DFT results

formula & symmetry & case & theory & remark & result \\
\hline
Ni-Ir compound Ni5Ir3 & P4/mmm & - & DFT (r2SCAN) & - & interband imaginary permittivity ε″ at 0.5 eV 137; interband imaginary permittivity ε″ at 0.75 eV 84; interband imaginary permittivity ε″ at 1 eV 63; interband imaginary permittivity ε″ at 1.25 eV 59; interband imaginary permittivity ε″ at 1.5 eV 43; interband imaginary permittivity ε″ at 2 eV 28 \\
Pd6Bi5AsSb2 & P1 & closely spaced dopants & rev-vdW-DF2 & - & electronic density of states near the Fermi level (within about 0.4 eV) 0.440 states/eV per atom \\
Cu5Ge (copper germanide) & R32 & - & r2SCAN with the coupling to phonons & - & electronic heat capacity coefficient calculated with r2SCAN, after any correction for spin-orbit interaction 5.40 mJ/(mol K²) \\
Co-Ru-Be compound Co2RuBe3 & C2/m & (310) surface plane & DFT (r2SCAN) & - & work function φ 4.81 eV \\
Hg0.5Cd0.5S0.1875Se0.8125–HgZnTe (Hg content 6.25%) heterointerface (substrate: CdSe(001)) & - & - & HSE06+SOC & - & barrier height for electrons going from Hg0.5Cd0.5S0.1875Se0.8125 to Hg0.0625Zn0.9375Te 1.652 eV; barrier height for holes going from Hg0.5Cd0.5S0.1875Se0.8125 to Hg0.0625Zn0.9375Te -0.486 eV; computed band gap E_g of Hg0.5Cd0.5S0.1875Se0.8125 0.605 eV; computed band gap E_g of Hg0.0625Zn0.9375Te 1.771 eV \\
fluoborite (Mg3(BO3)F3) & - & - & hybrid DFT (HSE06) & - & computed electronic band gap 7.59 eV \\
Ru-Ir-Co compound Ru2Ir3Co2 & C2/m & (100) surface plane, 8.7 Å thick layer & DFT (r2SCAN) & - & work function φ 4.78 eV \\
LaHfRh2 & P4/mmm & - & vdW-DF-cx & - & lowest optical phonon frequency at Γ (imaginary shown as negative) 59.15 cm⁻¹ \\
LiTaO3 & Pnma & - & hybrid DFT (HSE06) & - & total magnetic moment per atom 0.00 μB/atom \\
C13H7ClF3NO2S & P-1 & - & r2SCAN+rVV10 & - & ⟨V_Bader⟩(F) 15.2 Å³ \\
Fe-Co-Al compound FeCo6Al5 & P4/mmm & - & DFT (r2SCAN) & - & average volume per atom 11.4 Å3/atom \\
Al5P2AsSb2 & I-4m2 & - & HISS & - & computed minimum vertical band gap 1.677 eV \\
Ba-Ir-Pt-In compound Ba2IrPtIn4 & Amm2 & - & DFT (r2SCAN) & - & electronic density of states N(E_F) with SO coupling 0.41 per eV per atom \\
GaAs (gallium arsenide) & - & substitutional Cu on the Ga site neighboring substitutional Si on the As site & hybrid DFT (HSE06) & Cu_Ga–Si_As can rearrange into a lower defect & association energy (positive if bound) for Cu_Ga^{×} + Si_As′ -> (Cu_Ga-Si_As)′ 0.44 eV; association energy (positive if bound) for Cu_Ga′ + Si_As′ -> (Cu_Ga-Si_As)′′ -0.10 eV; association energy (positive if bound) for Cu_Ga′′ + Si_As′ -> (Cu_Ga-Si_As)′′′ -0.95 eV \\
Pt2VS6 (platinum vanadium sulfide) & P-1 & for T = 300 K & r2SCAN+rVV10 & - & median speed of heat-carrying phonons along the highest-κ direction 2.1 km s⁻¹; median τ_ph (heat carriers, highest-κ direction) 9.9 ps \\
Sc4C2F & R-3m & - & DFT (r2SCAN) & - & bulk modulus B_0 96 GPa \\